With r2SCAN+rVV10 with HSE06 band edges, we obtain for Na(110) bonded to Sr-terminated SrHfO3(101) an n-type SBH of 1.86 eV.
Calculations on Nb3Ge(110) deposited on Gd2O3(110) with r2SCAN+rVV10 with HSE06 band edges (remark: this method failed a lab check: a barrier's change between two metals on one substrate; 4f levels left out) yield an n-type SBH of 1.28 eV and a p-type SBH of 4.11 eV.
Calculations on Fe2CuGe2 on 6H-SiC(0001) with r2SCAN with HSE06 band edges (remark: this method failed its lab check) yield an n-type SBH of 0.67 eV and a p-type SBH of 2.24 eV.
Calculations on Mo(110) on ZrO2-ended BaZrO3(001) (cubic perovskite structure) with r2SCAN+rVV10 with HSE06 band edges yield an n-type SBH of 1.06 eV.
Calculations on Pm-3m MgPd(110) on F-43m GaSb(110) with r2SCAN+rVV10 with HSE06 band edges (remark: this method failed a lab check: a barrier's change between two metals on one substrate) yield an n-type SBH of 0.445 eV and a p-type SBH of 0.170 eV.
With r2SCAN+rVV10 with HSE06 band edges, we obtain for ScS(100) deposited on ZrSe2(0001) (remark: this method failed a lab check: a barrier's change between two metals on one substrate) an n-type SBH of 0.129 eV and a p-type SBH of 0.717 eV.
Calculations on CuAu(101) bonded to La-terminated La2SiO5(010) with r2SCAN+rVV10 with HSE06 band edges yield an n-type SBH of 2.46 eV.
With r2SCAN+rVV10 with HSE06 band edges, we obtain for Pd3S(001) deposited on ZrSe3(001) (remark: this method failed a lab check: a barrier's change between two metals on one substrate) an n-type SBH of 0.17 eV and a p-type SBH of 0.78 eV.
With r2SCAN+rVV10 with HSE06 band edges, we obtain for HfGe2(010) deposited on SrH2(001), lattice match 3 (remark: this method failed a lab check: a barrier's change between two metals on one substrate) an n-type SBH of 1.01 eV and a p-type SBH of 3.20 eV.
Calculations on P63/mmc Mg(0001) on P42/m La2Pd2O5(110) with r2SCAN+rVV10 with HSE06 band edges (remark: this method failed a lab check: a barrier's change between two metals on one substrate) yield an n-type SBH of 0.931 eV and a p-type SBH of 1.93 eV.
Calculations on I4/mmm TiAl3(101) on I-42d ZnSnSb2(110) with r2SCAN+rVV10 with HSE06 band edges (remark: this method failed a lab check: a barrier's change between two metals on one substrate) yield an n-type SBH of 0.22 eV and a p-type SBH of 0.14 eV.
With r2SCAN+rVV10 with HSE06 band edges, we obtain for P63/mmc Ti(0001) on F-43m InAs(110), fit 2 (remark: this method failed a lab check: a barrier's change between two metals on one substrate) an n-type SBH of -0.663 eV and a p-type SBH of 0.953 eV.
With r2SCAN with HSE06 band edges, we obtain for InAs(110) covered by CaSi (remark: this method failed a lab check: a barrier's change between two contacts on one III–V crystal; this method failed a lab check: a barrier's change between two nitrides or other such compounds on Si or Ge) an n-type SBH of -0.614 eV and a p-type SBH of 0.863 eV.
With r2SCAN with HSE06 band edges, we obtain for Hf2Ga on diamond(001) (remark: this method failed its lab check) an n-type SBH of 4.32 eV and a p-type SBH of 0.98 eV.
With r2SCAN with HSE06 band edges, we obtain for Si(100) covered by Sc3Si5, with Au segregation (remark: this method failed its lab check) an n-type SBH of 0.06 eV and a p-type SBH of 1.06 eV.
With r2SCAN with HSE06 band edges, we obtain for Ge(100) covered by Sb an n-type SBH of 0.42 eV and a p-type SBH of 0.23 eV.